Simulation summary

Q: What does HSE06 give for Cl4INa (No. 15)?
A: The theoretical smallest direct gap is 3.42 eV, the theoretical band gap including spin-orbit coupling is 3.27 eV and the theoretical direct gap Eg,dir with spin-orbit coupling included is 3.31 eV.

Task: estimate the HSE06 result for Cl3Gd (No. 176).
Answer: theoretical smallest direct gap 5.30 eV

Q: What does HSEsol give for AlO6ScTe (No. 102)?
A: The theoretical smallest direct gap is 4.58 eV, the theoretical band gap including spin-orbit coupling is 4.58 eV, the mass per unit volume is 5.23 g/cc and the E_compound − E_competing phases is 47 meV per atom.

Task: estimate the revTPSS result for OTl2 (No. 166).
Answer: theoretical smallest direct gap 0.51 eV